DFT results

At the HSE06 hybrid DFT level, Mg0.44Al0.29Si0.27Ox glass (remark: a learned potential made the glass) shows a calculated band gap including tail states of 5.242 eV.
According to r2SCAN meta-GGA, silicon aluminum scandium yttrium oxynitride glass (Si0.43Al0.23Sc0.23Y0.11O1.123N0.395) (remark: a learned potential made the glass) has a calculated band gap including tail states of 3.383 eV.
According to r2SCAN meta-GGA, amorphous Si86Al14 oxynitride with 28% N (remark: a learned potential made the glass) has a calculated band gap including tail states of 3.943 eV.
According to r2SCAN meta-GGA, silicon aluminum oxynitride glass (Si0.63Al0.37O1.556N0.173) (remark: a learned potential made the glass) has a calculated band gap including tail states of 4.145 eV.
According to HSE06 hybrid DFT, Si0.55Ta0.45Ox glass (remark: a learned potential made the glass) has a calculated band gap including tail states of 5.136 eV.